CuIn₂PS₂ (I4̄m2, tetragonal), point defect V_Cu
functional: r²SCAN with HSE06 band edges
(0/−) CTL above the VBM: 0.05 eV
(0/−) CTL below the CBM: 0.93 eV

Pb₆B₁₀O₂₁ (P1̄, triclinic), point defect Tl_Pb, on the 2i (0.34, 0.14, 0.7) site
functional: DD-RSH-CAM
(+/−) CTL above the VBM: 2.12 eV
(+/−) CTL below the CBM: 3.40 eV

Mg2TeSe (P3m1), Li on Mg's site, site 1a at 0 0 0
functional: r²SCAN+rVV10 with HSE06 band edges
remark: further charges may be stable
(0/−) CTL above the VBM: 0.54 eV
(0/−) CTL below the CBM: 2.12 eV

amorphous Si3N4, Ga on Si's site, mean over sites
functional: HSE06
remark: this method failed its lab check in oxides; a learned potential made the glass; the carrier often lies away from the defect
(0/−) CTL above the VBM: 0.71 eV
(0/−) CTL below the CBM: 3.50 eV
(−/2−) CTL above the VBM: 3.29 eV
(−/2−) CTL below the CBM: 0.92 eV
(2−/3−) CTL above the VBM: 3.68 eV
(2−/3−) CTL below the CBM: 0.53 eV

amorphous HfAl2O5, Rh on Al's site, mean over sites
functional: r2SCAN
remark: the same calculation in HSE06 failed its lab check; a learned potential made the glass
(+/0) CTL above the VBM: 0.90 eV
(0/−) CTL above the VBM: 2.25 eV
(−/2−) CTL above the VBM: 3.35 eV

PbAs₂O₆ (P3̄1m, trigonal), point defect Mn_As
functional: HSE06
remark: further charges may be stable
(−/2−) CTL above the VBM: 2.46 eV
(−/2−) CTL below the CBM: 1.40 eV

RbAgSe₄ (P2₁2₁2₁, orthorhombic), point defect V_Se, on the 4a site, fractional coordinates 0.13, 0.68, 0.62
functional: HSE06
remark: further charges may be stable
(0/2−) CTL above the VBM: 1.78 eV
(0/2−) CTL below the CBM: 0.16 eV

Ag<sub>3</sub>AsS<sub>4</sub> (Pmn2<sub>1</sub>), Er substituting for Ag, Wyckoff position 2a (0, 0.15, 0)
functional: HSE06
remark: further charges may be stable; 4f levels left out
(2+/0) CTL above the VBM: 1.02 eV
(2+/0) CTL below the CBM: 0.55 eV

In₃AlN₄ (Cm, monoclinic), point defect V_N, on the 2a site, fractional coordinates 0.43, 0, 0.1
functional: DD-RSH-CAM
remark: further charges may be stable
(+/0) CTL above the VBM: 1.52 eV
(+/0) CTL below the CBM: 0.01 eV

ilmenite-type LiNbO3 (R-3), O vacancy
functional: r²SCAN with HSE06 band edges
remark: further charges may be stable
(2+/+) CTL above the VBM: 3.81 eV
(+/0) CTL above the VBM: 3.94 eV

Ba₅Pt₂O₉ (P321, trigonal), point defect N_O, crystallographic site 3f, (x, y, z) = (0.15, 0, 0.5)
functional: r²SCAN with HSE06 band edges
(0/−) CTL above the VBM: 1.77 eV
(0/−) CTL below the CBM: 1.90 eV

HgBeSe2 (I-42d), interstitial Hg
functional: r²SCAN with HSE06 band edges
remark: further charges may be stable
(2+/0) CTL above the VBM: 1.51 eV
(2+/0) CTL below the CBM: 0.35 eV